First-principles data

CuAlTe2 (space group I-42d)
functional: DFT (r2SCAN)
hole eff. mass (directional harmonic avg.): 0.325 m0

CSi (space group P3m1)
functional: M11-L
hole eff. mass (directional harmonic avg.): 0.600 m0
observed: CSi (alpha, wurtzite, P63mc): hole mass 1 m_e (300 K)

HfMgO6Sc2 (space group R-3)
functional: DFT (r2SCAN)
hole eff. mass (directional harmonic avg.): 2.933 m0
shear modulus (VRH average): 78.01 GPa
Hill-averaged Young's modulus: 195.0 GPa
elastic stiffness constant C11: 361.6 GPa
elastic stiffness constant C12: 124.8 GPa

C16H6S6 (space group C2/c), at 3 GPa
functional: optB88-vdW
hole eff. mass (directional harmonic avg.): 0.992 m0

ordered Al2Se2Te0.5S0.5 (space group Pmm2), +3% biaxial strain in the (100) plane
functional: DFT (r2SCAN)
remark: doubtful
hole eff. mass (directional harmonic avg.): 1.690 m0

AuK5O2S (space group P4/mmm)
functional: mBJ
remark: doubtful
hole eff. mass (directional harmonic avg.): 3.663 m0

AgScS2 (space group I-42d)
functional: rSCAN
remark: doubtful
hole eff. mass (directional harmonic avg.): 1.423 m0

Pb6SSe4Te (space group P3m1)
functional: DFT-LDA
remark: doubtful
hole eff. mass (directional harmonic avg.): 0.128 m0

ordered In0.5Ga0.5P0.75As0.25 (space group Pm)
functional: DFT (r2SCAN)
hole eff. mass (directional harmonic avg.): 0.175 m0

Ca2CrIO3 (space group P4/nmm), on the lattice of Ca2CrO3Br
functional: rVV10
hole eff. mass (directional harmonic avg.): 2.587 m0
largest on-site spin moment: 2.665 Bohr magnetons
MCA energy (positive for easy-axis anisotropy): 0.001 meV/atom
magnetocrystalline anisotropy energy density (positive for an easy axis): 0.008 MJ/m³
mL (most magnetic element): -0.029 Bohr magnetons

CaCu2SiTe4 (space group I-42m)
functional: r2SCAN+D4
hole eff. mass (directional harmonic avg.): 0.510 m0

F6Li2Pb (space group P-31m)
functional: hybrid DFT (HSE06)
remark: doubtful
hole eff. mass (directional harmonic avg.): 5.382 m0

B3InN4 (space group Cm)
functional: rev-vdW-DF2
remark: doubtful: the gap is so narrow that the bands may be inverted
hole eff. mass (directional harmonic avg.): 0.357 m0

Zn4HgSeTe4 (space group P1), +1.6% biaxial strain in the (001) plane
functional: DFT (PBEsol)
hole eff. mass (directional harmonic avg.): 0.124 m0
strain energy: 3.237 meV/atom
avg. in-plane stress (+ = tension): 1.197 GPa

ordered Pb2CdSe2.5Te0.5 (space group P-3m1)
functional: DFT (r2SCAN)
hole eff. mass (directional harmonic avg.): 0.236 m0
shear modulus (VRH average): 25.16 GPa
Hill-averaged Young's modulus: 65.42 GPa
elastic stiffness constant C11: 84.69 GPa
elastic stiffness constant C12: 38.03 GPa

CaMgPb2Sr2 (space group Pmc2_1), 1 + 1 superlattice
functional: DFT (r2SCAN)
remark: doubtful: the gap is so narrow that the bands may be inverted
hole eff. mass (directional harmonic avg.): 0.179 m0